DFT (r2SCAN) predicts that Ba4PtAg3 (space group Pmm2) has an unscreened plasma frequency of 3.10 eV, a square root of the mean-square Fermi velocity of 4.23 ×10⁵ m/s, a λ × ρ_0 of 23.2 ×10⁻¹⁶ Ω m², a smallest principal plasma frequency of 2.14 eV, an ω_p,max of 3.62 eV and a ρλ product along the best axis of 18.1 ×10⁻¹⁶ Ω m². DFT (r2SCAN) gives tetragonal TaCu5Au4 (space group P4/mmm) an unscreened plasma frequency of 5.01 eV, a square root of the mean-square Fermi velocity of 6.26 ×10⁵ m/s, a λ × ρ_0 of 12.8 ×10⁻¹⁶ Ω m², a smallest principal plasma frequency of 3.17 eV, an ω_p,max of 5.71 eV and a ρλ product along the best axis of 9.79 ×10⁻¹⁶ Ω m². DFT (r2SCAN) gives SnNb3S6 (space group P63/mcm) an unscreened plasma frequency of 2.24 eV, a square root of the mean-square Fermi velocity of 3.77 ×10⁵ m/s, a λ × ρ_0 of 37.8 ×10⁻¹⁶ Ω m², a smallest principal plasma frequency of 0.49 eV, an ω_p,max of 2.72 eV and a ρλ product along the best axis of 25.6 ×10⁻¹⁶ Ω m². r²SCAN+rVV10 predicts that orthorhombic La3SiN (space group Pnma) has an unscreened plasma frequency of 2.39 eV, a square root of the mean-square Fermi velocity of 2.54 ×10⁵ m/s, a λ × ρ_0 of 23.6 ×10⁻¹⁶ Ω m², a smallest principal plasma frequency of 2.16 eV, an ω_p,max of 2.70 eV and a ρλ product along the best axis of 19.9 ×10⁻¹⁶ Ω m². DFT (r2SCAN) gives orthorhombic YAg2Sn (space group Pmmn) an unscreened plasma frequency of 3.62 eV, a square root of the mean-square Fermi velocity of 5.36 ×10⁵ m/s, a λ × ρ_0 of 21.3 ×10⁻¹⁶ Ω m², a smallest principal plasma frequency of 2.95 eV, an ω_p,max of 4.22 eV and a ρλ product along the best axis of 17.6 ×10⁻¹⁶ Ω m². DFT (r2SCAN) predicts that orthorhombic nickel monoaluminide (NiAl) (space group Pmmn) has an unscreened plasma frequency of 5.45 eV, a square root of the mean-square Fermi velocity of 5.46 ×10⁵ m/s, a λ × ρ_0 of 9.44 ×10⁻¹⁶ Ω m², a smallest principal plasma frequency of 5.19 eV, an ω_p,max of 5.88 eV and a ρλ product along the best axis of 8.45 ×10⁻¹⁶ Ω m². DFT (r2SCAN) predicts that Ba5Ga2Al3Pb (space group P-6m2) has an unscreened plasma frequency of 2.19 eV, a square root of the mean-square Fermi velocity of 5.14 ×10⁵ m/s, a λ × ρ_0 of 57.4 ×10⁻¹⁶ Ω m², a smallest principal plasma frequency of 1.72 eV, an ω_p,max of 2.39 eV and a ρλ product along the best axis of 50.6 ×10⁻¹⁶ Ω m². DFT (r2SCAN) gives HfIr4Sn6 (space group I-42m) an unscreened plasma frequency of 2.85 eV, a square root of the mean-square Fermi velocity of 4.48 ×10⁵ m/s, a λ × ρ_0 of 28.2 ×10⁻¹⁶ Ω m², a smallest principal plasma frequency of 2.42 eV, an ω_p,max of 3.55 eV and a ρλ product along the best axis of 19.5 ×10⁻¹⁶ Ω m².